First-principles data

Compound; Symmetry; Theory; Result
PdAgCuS4; Imma; DFT-r2SCAN; volume of the unit cell (Z = 4) 523.0 Å³
Cr2CoIr2B4; Cmmm; DFT-r2SCAN; "volume of the unit cell 176.8 Å³; number of formula units Z 2"
Ta2O3; C2/c; SCAN+rVV10; "volume of the unit cell 223.1 Å³; number of formula units Z 4"
AlPt2Si2; C2/m; HSE12; "volume of the unit cell 159.3 Å³; number of atoms in the cell 10"
PtTe; R-3m; PET-OMat-S (machine-learned potential); volume of the unit cell (hexagonal axes, Z = 6) 286.4 Å³
Pd3In2; P-3m1; r2SCAN-L; "volume of the unit cell (5 atoms) 96.54 Å³; volume per atom 19.31 Å³"
zirconium digermanide (ZrGe2); I4/mmm; OFR2; volume of the unit cell (Z = 2) 107.2 Å³
AgTcO4; Pmn21; DFT-r2SCAN; volume of the unit cell (12 atoms) 183.4 Å³